Simulation summary

With r2SCAN, we obtain for O6PdRuSr [P312] an average Bader volume per Sr atom of 17.7 Å^3, an average Bader volume per Pd atom of 10.9 Å^3, an average Bader volume per Ru atom of 9.5 Å^3 and an average Bader volume per O atom of 14.3 Å^3.